Computed values

Within HSE06, Na3MnPu2Te6 (space group C2/m) is found to have a calculated energy gap for one spin direction of 2.50 eV.
Within r2SCAN, Au$_{2}$MgSr$_{2}$ (space group P4/mbm) is found to have a principal EFG component V$_{zz}$ at the Sr site of -3.45 ×10²¹ V/m², a quadrupole asymmetry parameter for strontium of 0.52, a Sr quadrupolar coupling constant C$_{Q}$ (absolute value) of 25.5 MHz, a highest pure quadrupole resonance frequency of strontium of 4.15 MHz, a principal EFG component V$_{zz}$ at the Mg site of 0.78 ×10²¹ V/m² and a quadrupole asymmetry parameter for magnesium of 0.00.
The (110) facet of As$_{4}$In$_{2}$SnZn (space group I$\bar{4}$2m) (terminated by ZnSnAs$_{2}$ over As, from the bulk band edges) was studied in HSE06, where its surface electron affinity χ equals 4.7 eV.
ordered Mg$_{0.75}$Zn$_{0.25}$S (space group P$\bar{4}$3m) was studied in r²SCAN with HSE06 band edges, where its p-type doping limit above the VBM equals 0.39 eV and its n-type Fermi-level limit below the conduction band edge equals -0.01 eV.